Computed values

formula	symmetry	case	method	result
intermetallic ScMg3Pd3	#160	-	r2SCAN	modulus of rigidity 26.1 GPa; E 71.1 GPa; lateral contraction ratio ν 0.36; crystallographic density D_x 5.73 g/cc; B 84.5 GPa; universal anisotropy 0.49
sodium magnesium tungsten oxide (Na4MgWO6)	#15	-	HSE06	calculated bandgap energy 5.08 eV
Cr4O(PO4)2	P21/c	-	r2SCAN+U	distance to the convex hull 138 meV per atom; crystallographic density D_x 3.96 g/cc
beta-tantalum oxide nitride	#14	carbon at the nitrogen position (CN)	r2SCAN with HSE06 band edges	(3+/2+) thermodynamic transition level above the valence band edge 1.36 eV; (3+/2+) thermodynamic transition level below the conduction band edge 1.77 eV